Computed values

With r²SCAN, we obtain for CaN2Zr2 (R-3m) a total spin moment of 0.84 μB per formula unit.
With GGA-PBE, we obtain for Ag9Al3V2 (P-3m1) (remark: another spin order may be lower) a net moment per formula unit of 6.57 μB.
With GGA-PBEsol, we obtain for AsC3Nb2Zr2 (P63/mmc) a total magnetic moment of 0.00 μB per formula unit.
Calculations on CuAu-ordered InGaP2 (P-4m2) with r²SCAN yield a net magnetic moment per formula unit of 0.00 μB.
Calculations on Cl4CoV (Cmcm) with r2SCAN+rVV10 yield a total magnetic moment of 0.00 μB/formula unit.
With r²SCAN, we obtain for Ba2N3U (C2/c) (remark: the magnetic order is undecided) a magnetic moment per formula unit of 0.00 μB.
With GGA-PBEsol, we obtain for AgO13Ta3V2 (R-3c) a magnetic moment per formula unit of 0.00 μB.
With r²SCAN, we obtain for CoO2Ru34 (P-3m1) a net moment per formula unit of 0.00 μB.
Calculations on 1T-hafnium ditelluride with r2SCAN+D4 yield a net magnetic moment of 0.00 μB per formula unit.
With rev-vdW-DF2, we obtain for FeB-type titanium monoboride a magnetic moment of 0.00 μB/formula unit.
Calculations on NbO4V3 (P2) with r2SCAN+U (remark: the magnetic order is undecided) yield a net moment of 0.00 μB per formula unit.
With GGA-PBE, we obtain for CrFe3Ge2Mn2 (R3m) (remark: another spin order may be lower) a net moment of 1.10 μB per formula unit.
Calculations on Fe6GeSi (P4/mmm) with GGA-PBEsol yield a total magnetic moment of 12.31 μB/formula unit.
Calculations on Hf2NiAl8 (P4/mmm) with r²SCAN yield a total spin moment of 0.00 μB per formula unit.
Calculations on Fe4Co3NiPt4 (Imm2) with r²SCAN (remark: another spin order may be lower) yield a net magnetic moment of 20.09 μB per formula unit.
Calculations on CuScCl4 (I41/a) with r2SCAN+D4 yield a magnetic moment of 0.00 μB/formula unit.
With GGA-PBEsol, we obtain for BiF6InV (P3) (remark: another spin order may be lower) a magnetic moment per formula unit of 3.00 μB.
Calculations on H6LiPdSr2 (P4/mmm) with r²SCAN yield a magnetic moment of 0.00 μB per formula unit.
Calculations on clinopyroxene Ge2NaO6Sc with r²SCAN yield a total spin moment per formula unit of 0.00 μB.
With r²SCAN, we obtain for Sr2GdTaO6 (P21/c) (remark: the magnetic order is undecided) a magnetic moment of 7.0 μB/formula unit.
With r²SCAN, we obtain for lanthanum trifluoride (Pnma) a net magnetic moment per formula unit of 0.00 μB.
Calculations on AlSc6Sn (P4/mmm) with r²SCAN yield a net magnetic moment per formula unit of 4.42 μB.
With r2SCAN+U, we obtain for B6FeO18Sr6Y (R-3) (remark: the magnetic order is undecided) a net magnetic moment of 5.00 μB/formula unit.
Calculations on Rb2NiO2 (I4/mmm) with r²SCAN yield a net moment of 0.00 μB/formula unit.
Calculations on CrSe2Ti (P-3m1) with GGA-PBEsol (remark: other calculations of this phase find no net moment) yield a total magnetic moment per formula unit of 3.86 μB.
With r²SCAN, we obtain for silver antimony selenide (R-3m) a total spin moment of 0.00 μB per formula unit.
With r²SCAN, we obtain for BaNi2S3 (Cmcm) (remark: the magnetic order is undecided) a magnetic moment per formula unit of 0.00 μB.
With mBEEF, we obtain for GeHoTi (P4/nmm) a net magnetic moment of 4.76 μB/formula unit.
With r²SCAN, we obtain for YPtSn (P-6m2) a net magnetic moment per formula unit of 0.00 μB.
Calculations on I3KTi (Cmcm) with GGA-PBE yield a magnetic moment per formula unit of 0.00 μB.
With optB88-vdW, we obtain for potassium oxopentachloromolybdate(V) (I4mm) (remark: other calculations of this phase find no net moment) a total spin moment of 1.00 μB per formula unit.
With r2SCAN+rVV10, we obtain for Cs2MnSe2 (Ibam) a total magnetic moment of 0.00 μB per formula unit.